Within DFT (r2SCAN), CsAsCl4 in #65 is found to have a unit cell volume (12 atoms) of 419.2 Å³ and a volume per atom of 34.94 Å³.
WCu in #166 was studied in DFT (PBE), where its unit cell volume (hexagonal axes) equals 86.64 Å³, its number of atoms in the cell equals 6 and its volume per atom equals 14.44 Å³.
magnesium germanium nitride (MgGeN2) in #187 was studied in rev-vdW-DF2, where its cell volume V equals 59.80 Å³, its number of atoms in the cell equals 4 and its volume per atom equals 14.95 Å³.
Within GFN1-xTB (tight binding), Ge4C in #12 is found to have a volume of the unit cell (20 atoms) of 385.8 Å³ and a volume per atom of 19.29 Å³.
Rb3NbSeTe3 in #160 was studied in DFT (r2SCAN), where its conventional cell volume (hexagonal axes) equals 1012 Å³ and its number of formula units Z equals 3.
TiRuO3 in #161 was studied in PET-OMat-S (machine-learned potential), where its unit cell volume (hexagonal axes) equals 312.2 Å³ and its number of atoms in the cell equals 30.
Within DFT (r2SCAN), Ca2Ag2Au in #12 is found to have a unit cell volume of 486.2 Å³, a number of atoms in the cell of 20 and a volume per atom of 24.31 Å³.
Rb2SrHfO4 in #13 was studied in DFT (r2SCAN), where its cell volume (Z = 2) equals 273.6 Å³ and its volume per atom equals 17.10 Å³.
Within DFT (PBEsol), TiRhCuAl in F-43m is found to have a cell volume V (16 atoms) of 218.3 Å³.
Ba3P14 in #5 was studied in r2SCAN+rVV10, where its cell volume V equals 921.4 Å³, its number of atoms in the cell equals 34 and its volume per atom equals 27.10 Å³.
Within DFT (r2SCAN), caesium metaarsenite (CsAsO2) in #7 is found to have a unit cell volume of 183.6 Å³ and a number of formula units Z of 2.
Within PET-MAD-S 1.6 (machine-learned potential), Ba2Pt2Pd2P3 in #119 is found to have a unit cell volume (Z = 2) of 366.2 Å³.
Within DFT (r2SCAN), Ti3Ag in Pm-3n is found to have a cell volume of 134.8 Å³ and a number of atoms in the cell of 8.
In2Bi in #194 was studied in r2SCAN+rVV10, where its conventional cell volume equals 169.7 Å³ and its number of atoms in the cell equals 6.
BaZn2Sb2 in #62 was studied in DFT (r2SCAN), where its unit cell volume (20 atoms) equals 558.8 Å³.
Within DFT (r2SCAN), YRh2B2 in #70 is found to have a unit-cell volume of 570.0 Å³, a number of atoms in the cell of 40 and a volume per atom of 14.25 Å³.
CsO2F2 in #12 was studied in hybrid DFT (HSE06) (remark: doubtful: it relaxed to a cell whose proportions differ from the given one's by over 8%), where its unit cell volume equals 246.5 Å³ and its number of formula units Z equals 2.
TiVO4 in #65 was studied in DFT (PBEsol), where its unit cell volume (12 atoms) equals 120.5 Å³.
C5H5I3GaN in P21/c was studied in rVV10, where its conventional cell volume equals 1128 Å³ and its number of atoms in the cell equals 60.
HfIrSb in #129 was studied in PET-OMat-S (machine-learned potential), where its unit cell volume equals 134.3 Å³ and its number of atoms in the cell equals 6.
Na2ZnSnSTe3 in #8 was studied in PET-OMat-S (machine-learned potential), where its unit cell volume (Z = 2) equals 542.2 Å³.
Within DFT (LDA), K2PdH6 in #225 is found to have a conventional cell volume (Z = 4) of 492.4 Å³.
yttrium orthoscandate (YScO3) in #73 was studied in PBE0, where its cell volume (80 atoms) equals 1066 Å³.
Cs12Cu5V6O24 in #12 was studied in r2SCAN+U, where its volume of the conventional unit cell equals 2103 Å³, its number of formula units Z equals 2 and its volume per atom equals 22.37 Å³.
Rb2Sr2GeNb2O10 in #123 was studied in DFT (r2SCAN), where its volume of the unit cell (34 atoms) equals 472.6 Å³.
magnesium zirconium trioxide (MgZrO3) in #148 was studied in MACE-MPA-0 (machine-learned potential), where its unit cell volume (hexagonal axes, 30 atoms) equals 362.3 Å³ and its volume per atom equals 12.08 Å³.
Within DFT (r2SCAN), ScTi2N in #65 is found to have a volume of the conventional unit cell (8 atoms) of 121.0 Å³.
Li2CdSiSe3Te in Cm was studied in DFT (PBEsol), where its cell volume V equals 398.1 Å³ and its number of formula units Z equals 2.
Within PBE+D3(BJ), ordered GaSe0.5S0.5 in #156 is found to have a unit cell volume of 370.9 Å³, a number of atoms in the cell of 16 and a volume per atom of 23.18 Å³.
Within DFT (PBEsol), Zr3C4 in #71 is found to have a cell volume V of 166.4 Å³ and a number of atoms in the cell of 14.
MnPtGe in #194 was studied in DFT (PBE), where its volume of the conventional unit cell (Z = 2) equals 91.33 Å³.
cubic double perovskite Ba2CaOsO6 was studied in DFT (PBE), where its unit-cell volume equals 601.4 Å³ and its number of formula units Z equals 4.